r2SCAN gives monoclinic ordered YGa0.5Al0.5 (P2_1/m) a cell volume per atom of 25 A^3/atom.